Computed values

crystal	symmetry	case	functional	remark	result
orthorhombic Mg8B5N10I	Imma	I monovacancy (V_I)	r2SCAN with HSE06 band edges	-	donor level (0/1+) above E_v 2.97 eV; donor level (0/1+) below E_c 0.96 eV; acceptor level (1-/0) above E_v 3.86 eV; acceptor level (1-/0) below E_c 0.07 eV
orthorhombic Ca2Ni3Ga4	Fmmm	-	r2SCAN meta-GGA	-	real relative permittivity (n² − k²) at 633 nm -11; optical dielectric constant (imaginary part, 633 nm) 19
orthorhombic Sr2YMnO5	Cmc2_1	-	r2SCAN+U	-	mean atoms-in-molecules (AIM) charge on Sr 1.57 e; mean atoms-in-molecules (AIM) charge on Y 2.16 e; mean atoms-in-molecules (AIM) charge on Mn 1.72 e; mean atoms-in-molecules (AIM) charge on O -1.41 e
wurtzite boron monophosphide	P6_3mc	+1.5% biaxial strain parallel to (10-10)	r2SCAN meta-GGA	-	total energy per atom referenced to zero strain 7.192 meV atom⁻¹; average in-plane stress (σ_xx + σ_yy)/2 (tensile > 0) 6.598 GPa
copper (110)/lanthanum copper oxyselenide (101)	-	-	r2SCAN+rVV10	this method failed a lab check: work of separation	W_sep 1.30 J/m²
monoclinic PbTi3O7	P2_1/m	neutral O monovacancy (V_O), 2e site (0.83, 0.25, 0.94), under O-rich conditions	r2SCAN meta-GGA	-	unrelaxed formation energy E_f 5.05 eV; change in total magnetic moment 0.0 μB
monoclinic BaAlNbO5	C2/c	La substitutional on Ba (La_Ba)	HSE06 hybrid DFT	further charges may be stable	donor level (0/1+) above E_v 4.01 eV; donor level (0/1+) below E_c 0.47 eV
rhombohedral CaMgAsI	R-3m	-	r2SCAN+rVV10	-	EFG tensor eigenvalue V_zz for Ca -0.113 ×10²¹ V/m²; Ca-site field-gradient asymmetry parameter 0.00; magnitude of C_Q(Ca) 0.111 MHz; highest-frequency Ca NQR line 0.024 MHz; EFG tensor eigenvalue V_zz for Mg 0.165 ×10²¹ V/m²; Mg-site field-gradient asymmetry parameter 0.00
tetragonal KW4N5	P4/mmm	-	r2SCAN+rVV10	-	volume per atom 13 Å^3/atom
hexagonal K2HfO3	P6_3/mcm	-	r2SCAN meta-GGA	-	calculated density 5.60 g/cm3; decomposition energy (negative if stable) -29 meV atom⁻¹; cohesive energy (E_coh) 5.50 eV/atom
hexagonal Cu3Au3Ga	P6_3/m	-	r2SCAN meta-GGA	metallic, and in good metals electrons carry most of the heat	Pugh's ratio B/G 6.01; v_l 3.59 km/s; transverse sound velocity 1.33 km/s; average elastic wave velocity v_m 1.50 km/s; Debye temperature (Θ_D) 183 K; theoretical minimum κ_L 0.58 W/mK
hexagonal La2NiBeI	P-6m2	-	r2SCAN+rVV10	-	CIELAB lightness 74; a* -2; b* (CIELAB color) 4; C* (CIELAB color) 4
YFe	I41/amd	(001) surface	r2SCAN meta-GGA	-	γ_surf 0.9 J/m²
trigonal BaMg5As4	P-3m1	Li substitutional on Mg (Li_Mg), Wyckoff position 1b at (0, 0, 0.5)	r2SCAN with HSE06 band edges	-	acceptor level (1-/0) above E_v 0.01 eV; acceptor level (1-/0) below E_c 1.37 eV
cubic ScCoPtGa	F-43m	-	r2SCAN meta-GGA	-	number of electrons in occupied 4s states per Ga atom 1.2; band center ε_4s − E_F of occupied Ga states -7.30 eV; number of electrons in occupied 4p states per Ga atom 2.7; band center ε_4p − E_F of occupied Ga states -3.49 eV
tetragonal W2Ir3Ga	P4/mmm	-	r2SCAN meta-GGA	-	formation enthalpy -0.4 eV/atom
KBa2Ga2F11	I4/mmm	-	r2SCAN meta-GGA	-	hull distance 11 meV atom⁻¹; cohesive energy (E_coh) 4.73 eV/atom; calculated density 4.22 g/cm3
orthorhombic Zr4Ru3Pd	Pmmm	-	r2SCAN meta-GGA	-	nearest-neighbour Zr–Ru distance 2.79 angstrom; nearest-neighbour Zr–Pd distance 2.84 angstrom
ThMn12-type YFe12	-	-	r2SCAN meta-GGA	metallic, and in good metals electrons carry most of the heat	Pugh's ratio B/G 2.07; v_l 5.60 km/s; transverse sound velocity 3.03 km/s; average elastic wave velocity v_m 3.38 km/s; Debye temperature (Θ_D) 426 K; theoretical minimum κ_L 1.2 W/mK
orthorhombic Y6Rh2Al	Immm	-	r2SCAN meta-GGA	-	absorption cross section per unit volume of a small sphere in water from 400 to 700 nm 18 μm²/μm³; absorption cross section per unit volume of a small sphere in water from 700 to 1350 nm 5.2 μm²/μm³
orthorhombic Na2BiCrF8	Cmmm	-	r2SCAN+U	-	effective mass of electrons 2.30 m_e
trigonal ordered Mg0.5Hg0.5Se	P3m1	-	HSE06 with spin–orbit coupling	-	intrinsic thermopower at 600 K -656 uV/K; intrinsic thermopower at 900 K -450 uV/K
orthorhombic KNi2Sb2P2	Immm	+4.5% shear, axes [010] and [001]	r2SCAN meta-GGA	-	DOS near E_F (about ±0.2 eV) 0.399 states/eV per atom; total energy per atom referenced to zero strain 2.856 meV atom⁻¹; stress in shear 0.847 GPa
monoclinic CsUO2(SeO3)Cl	P2_1/c	-	r2SCAN meta-GGA	-	nearest-neighbour Se–O distance 1.69 angstrom; nearest-neighbour U–O distance 1.78 angstrom; nearest-neighbour U–Cl distance 2.70 angstrom; nearest-neighbour Cs–O distance 3.11 angstrom